{"compound": "Na2Cu2Se3", "space_group": "C2/m", "method": "r2SCAN meta-GGA", "mean imaginary part of the interband dielectric function from 800 to 2500 nm": 6.6}